Computed values

* Ag2 Ba1 Se4 Sn1 (I222): r2SCAN+rVV10 and r2SCAN orientationally averaged clamped-ion permittivity 7.19
* Ba1 Ca2 Se4 Zn1 (Cmcm): r2SCAN+rVV10 and r2SCAN orientationally averaged clamped-ion permittivity 5.40
* Bi1 Ga1 Pd2 Zr2 (I-42d): r²SCAN orientationally averaged clamped-ion permittivity 20.23